Mg1 Zn2 Zr3 in P4/mmm by DFT (r2SCAN) => resistivity times mean free path along worst axis 45.9 ×10⁻¹⁶ Ω m²
Ag1 Sc1 Sn1 Zn1 in Pmmm by DFT (r2SCAN) => resistivity times mean free path along worst axis 13.4 ×10⁻¹⁶ Ω m²
Hf3 N8 Ta1 Zr4 in R-3m by DFT (r2SCAN) => resistivity times mean free path along worst axis 8.35 ×10⁻¹⁶ Ω m²
Ag12 Au3 Ga1 in P4/mmm by DFT (r2SCAN) => resistivity times mean free path along worst axis 11.6 ×10⁻¹⁶ Ω m²
Ca4MgIr in C2/c by DFT (r2SCAN) => resistivity times mean free path along worst axis 27.3 ×10⁻¹⁶ Ω m²
In1 Sr2 Zn2 in C2/c by DFT (r2SCAN) => resistivity times mean free path along worst axis 33.9 ×10⁻¹⁶ Ω m²
Ta4V2Ga3C3 in C2/c by DFT (r2SCAN) => resistivity times mean free path along worst axis 33.8 ×10⁻¹⁶ Ω m²
Au2 Ba1 Sb1 Se4 in I222 by r2SCAN+rVV10 => resistivity times mean free path along worst axis 191 ×10⁻¹⁶ Ω m², spin polarisation of current -14 %
Co1 Ni2 Pt6 in Fmmm by DFT (r2SCAN) => resistivity times mean free path along worst axis 9.11 ×10⁻¹⁶ Ω m², spin polarisation of current 35 %
V5Cr4Mn in P4/mmm by DFT (r2SCAN) => resistivity times mean free path along worst axis 13.8 ×10⁻¹⁶ Ω m², spin polarisation of current -34 %
Au2 Ca1 Ga1 Zn2 in P-3m1 by DFT (r2SCAN) => resistivity times mean free path along worst axis 18.0 ×10⁻¹⁶ Ω m²
Mg1 N1 Ni2 Rh1 in P4/mmm by DFT (r2SCAN) => resistivity times mean free path along worst axis 10.6 ×10⁻¹⁶ Ω m²
U2CoC2H in Immm by DFT (r2SCAN) => resistivity times mean free path along worst axis 55.8 ×10⁻¹⁶ Ω m², spin polarisation of current -51 %
Au4 Ga1 La5 in P4/mmm by DFT (r2SCAN) => resistivity times mean free path along worst axis 21.1 ×10⁻¹⁶ Ω m²
Au2 Mn1 Pd5 in I4/mmm by DFT (r2SCAN) => resistivity times mean free path along worst axis 14.4 ×10⁻¹⁶ Ω m²
Pd1 Sc1 Zr1 in Cmcm by DFT (r2SCAN) => resistivity times mean free path along worst axis 44.2 ×10⁻¹⁶ Ω m²
Au1 Y1 Zn4 in P-6m2 by DFT (r2SCAN) => resistivity times mean free path along worst axis 16.5 ×10⁻¹⁶ Ω m²
Sc2Co2Si in Immm by DFT (r2SCAN) => resistivity times mean free path along worst axis 46.7 ×10⁻¹⁶ Ω m², spin polarisation of current 38 %
Ga3 Ni2 Rh1 in P4/mmm by DFT (r2SCAN) => resistivity times mean free path along worst axis 13.0 ×10⁻¹⁶ Ω m²
La1 Sn1 in Cmcm by DFT (r2SCAN) => resistivity times mean free path along worst axis 85.4 ×10⁻¹⁶ Ω m²
Ca2 La1 Ni6 Zn9 in P6/mmm by DFT (r2SCAN) => resistivity times mean free path along worst axis 19.3 ×10⁻¹⁶ Ω m²
NaPd6Si4 in P-6m2 by DFT (r2SCAN) => resistivity times mean free path along worst axis 28.0 ×10⁻¹⁶ Ω m²
Nb3 V2 W2 in C2/m by DFT (r2SCAN) => resistivity times mean free path along worst axis 10.0 ×10⁻¹⁶ Ω m²
Ag2 Co1 La3 in Cmmm by DFT (r2SCAN) => resistivity times mean free path along worst axis 22.7 ×10⁻¹⁶ Ω m²
Ge1 La5 S4 in I4/m by r2SCAN+rVV10 => resistivity times mean free path along worst axis 20.3 ×10⁻¹⁶ Ω m²
Ba2 Bi1 Ge2 in Cmmm by r2SCAN+rVV10 => resistivity times mean free path along worst axis 43.0 ×10⁻¹⁶ Ω m²
In2 Zr1 in Pnma by DFT (r2SCAN) => resistivity times mean free path along worst axis 27.9 ×10⁻¹⁶ Ω m²
Ca2CuZn3Al4 in P-4m2 by DFT (r2SCAN) => resistivity times mean free path along worst axis 14.1 ×10⁻¹⁶ Ω m²
Ba1 Cu1 Zn2 in R3m by DFT (r2SCAN) => resistivity times mean free path along worst axis 32.1 ×10⁻¹⁶ Ω m²
Y2FeRh2Ir2B4 in Fmmm by DFT (r2SCAN) => resistivity times mean free path along worst axis 32.9 ×10⁻¹⁶ Ω m²
GaBi in P4/nmm by r2SCAN+rVV10 => resistivity times mean free path along worst axis 29.0 ×10⁻¹⁶ Ω m²
Ca3 Ir8 La1 in P3m1 by DFT (r2SCAN) => resistivity times mean free path along worst axis 16.1 ×10⁻¹⁶ Ω m²